Computed values

Crystal; Space group; Functional; Result
Ti₂WAl₃; P2/m; r²SCAN+SOC; cell volume (6 atoms) 93.67 Å³
LiBaAgSiS₄; I4̄; r²SCAN; "cell volume 359.4 Å³; number of formula units Z 2"
Rh (elemental rhodium); -; PBEsol; "cell volume 54.14 Å³; number of atoms in the cell 4"
HfSSe; P3m1; PBE+D3(BJ); cell volume (3 atoms) 68.90 Å³